Computed values

| compound | symmetry | theory | remark | result |
|---|---|---|---|---|
| rhombohedral iridium gallium tin sulfide Ir₃GaSnS₂ | R3̄m, rhombohedral | r2SCAN | - | unit cell volume (hexagonal axes, Z = 3) 361.0 Å³ |
| SiGe3S4Se4 | P1 | LDA | - | unit cell volume 289.1 Å³; number of atoms in the cell 12 |
| tetragonal Zr₂PdPtCu₂In₂ | P4̄m2, tetragonal | r2SCAN | - | unit cell volume (8 atoms) 137.4 Å³ |
| trigonal Al₄TeSeS₂ | P3m1, trigonal | r²SCAN+D3(BJ) | - | unit cell volume 197.8 Å³; number of atoms in the cell 8 |
| orthorhombic gold indium antimonide Au₄In₃Sb | Cmmm, orthorhombic | PBEsol | doubtful: it relaxed to a cell whose proportions differ from the given one's by over 8% | unit cell volume (Z = 2) 354.7 Å³ |
| NaCl-type CsF | - | SCAN | - | unit cell volume 217.1 Å³; number of atoms in the cell 8 |
| monoclinic barium tin antimonide BaSn₃Sb₂ | C2/m, monoclinic | r²SCAN+rVV10 | - | unit cell volume (Z = 4) 766.8 Å³; volume per atom 31.95 Å³ |
| orthorhombic Si₂CSn | Fmm2, orthorhombic | BEEF-vdW | - | unit cell volume 305.6 Å³; number of formula units Z 4; volume per atom 19.10 Å³ |